{"compound": "PtCuAl2", "space_group": "P-3m1", "method": "PET-OMAD-S (machine-learned potential)", "unit-cell volume (Z = 1) [Å³]": 63.78}
{"compound": "CaO2", "space_group": "I4/mmm", "method": "HSE", "unit-cell volume (Z = 2) [Å³]": 73.44}